beta-NbPt3 by r²SCAN -> unit cell volume (Z = 4) 250.4 Å³
rhombohedral YAuSe2 (R-3m) by PBEsol -> unit-cell volume (hexagonal axes) 354.0 Å³, number of formula units Z 3
tetragonal CoCuO4 (I4_1md) by r²SCAN -> unit-cell volume (24 atoms) 215.6 Å³, volume per atom 8.985 Å³
BaMg2ZnSi (I4mm) by r²SCAN -> volume of the unit cell (10 atoms) 248.5 Å³, volume per atom 24.85 Å³
monoclinic LiTi3P4 (C2/m) by r²SCAN -> volume of the unit cell (Z = 2) 256.0 Å³, volume per atom 16.00 Å³
cubic Ca8Co (Fm-3m) by PET-OMAD-S (machine-learned potential) -> unit cell volume (Z = 4) 1313 Å³
trigonal PbSi3C4 (P3m1) by PBE -> unit-cell volume (Z = 1) 98.69 Å³, volume per atom 12.34 Å³
PtRh3Cu2Al10 (Amm2) by PBEsol -> unit cell volume 447.7 Å³, number of formula units Z 2
Ge2Sn2TeSSe2 (Cm) by vdW-DF-cx -> unit cell volume 406.4 Å³, number of atoms in the cell 16
tetragonal Cr2Th3P2O4 (I4/mmm) by r²SCAN -> volume of the conventional unit cell (22 atoms) 352.4 Å³
tetragonal FeSi2 (I4/mcm) by r2SCAN+rVV10 (remark: not the ground state) -> volume of the unit cell 145.4 Å³, number of atoms in the cell 12, volume per atom 12.12 Å³
monoclinic CaPt3Si2 (C2/m) by r²SCAN -> unit cell volume (36 atoms) 604.1 Å³
rhombohedral Sr3Cu2As2F2 (R-3m) by r²SCAN -> unit cell volume (hexagonal axes, 27 atoms) 551.1 Å³
CoReAs2 (P63/mmc) by HSE06 -> cell volume (8 atoms) 115.1 Å³
zinc-blende CdTe by LDA -> unit-cell volume (8 atoms) 268.4 Å³, volume per atom 33.55 Å³
orthorhombic SiC (Pmma) by RPBE -> cell volume (4 atoms) 43.81 Å³